Simulation summary

| Compound | Space group | System | Method | E$_{sol}$(Bi) [eV] | Bi solution enthalpy at saturation [eV] | Bi solute misfit volume ΔV [Å3] |
|---|---|---|---|---|---|---|
| cobalt monoboride (CoB) | Pnma, orthorhombic | single bismuth impurity atom | DFT (r2SCAN) | 8.96 | 8.96 | 15.9 |